Within PET-MAD-S 1.6 (machine-learned potential), tetragonal WTeCr2O12 [P4, no. 75] is found to have a unit cell volume of 195.1 Å³ and a number of formula units Z of 1.

trigonal Co10WNb [P312, no. 149] was studied in optPBE-vdW, where its volume of the conventional unit cell (Z = 1) equals 140.5 Å³.